First-principles data

r2SCAN+rVV10 run on defect chalcopyrite ZnGa2Te4 finished: root-mean-square displacement of Zn along one axis at 298 K = 0.123 Å, root-mean-square displacement of Ga along one axis at 298 K = 0.112 Å, root-mean-square displacement of Te along one axis at 298 K = 0.108 Å
r2SCAN+rVV10 run on Mg3CdTe4 (P-4m2) finished: root-mean-square displacement of Mg along one axis at 298 K = 0.141 Å, root-mean-square displacement of Cd along one axis at 298 K = 0.151 Å, root-mean-square displacement of Te along one axis at 298 K = 0.130 Å
r2SCAN run on Zn2SnSiP4 (I-4, tetragonal) finished: root-mean-square displacement of Zn along one axis at 298 K = 0.096 Å, root-mean-square displacement of Sn along one axis at 298 K = 0.083 Å, root-mean-square displacement of Si along one axis at 298 K = 0.079 Å, root-mean-square displacement of P along one axis at 298 K = 0.082 Å
r2SCAN+rVV10 run on Ba2YInS5 (Cmc2_1, orthorhombic) finished: root-mean-square displacement of Ba along one axis at 298 K = 0.101 Å, root-mean-square displacement of Y along one axis at 298 K = 0.093 Å, root-mean-square displacement of In along one axis at 298 K = 0.112 Å, root-mean-square displacement of S along one axis at 298 K = 0.102 Å
r2SCAN run on SNAS (Sr3Al3NbSi2O14) finished: root-mean-square displacement of Sr along one axis at 298 K = 0.083 Å, root-mean-square displacement of Al along one axis at 298 K = 0.071 Å, root-mean-square displacement of Nb along one axis at 298 K = 0.066 Å, root-mean-square displacement of Si along one axis at 298 K = 0.069 Å, root-mean-square displacement of O along one axis at 298 K = 0.091 Å
r2SCAN+rVV10 run on CsLa2CuTeS3 (Cmcm, orthorhombic) finished: root-mean-square displacement of Cs along one axis at 298 K = 0.133 Å, root-mean-square displacement of La along one axis at 298 K = 0.090 Å, root-mean-square displacement of Cu along one axis at 298 K = 0.154 Å, root-mean-square displacement of Te along one axis at 298 K = 0.111 Å, root-mean-square displacement of S along one axis at 298 K = 0.099 Å
r2SCAN+U run on Sr6InCr(BO3)6 (R-3, rhombohedral) finished: root-mean-square displacement of Sr along one axis at 298 K = 0.081 Å, root-mean-square displacement of In along one axis at 298 K = 0.068 Å, root-mean-square displacement of Cr along one axis at 298 K = 0.063 Å, root-mean-square displacement of B along one axis at 298 K = 0.074 Å, root-mean-square displacement of O along one axis at 298 K = 0.087 Å
r2SCAN+rVV10 run on Rb2(OH)Br (P2_1/m, monoclinic) finished: root-mean-square displacement of Rb along one axis at 298 K = 0.163 Å, root-mean-square displacement of O along one axis at 298 K = 0.166 Å, root-mean-square displacement of H along one axis at 298 K = 0.229 Å, root-mean-square displacement of Br along one axis at 298 K = 0.167 Å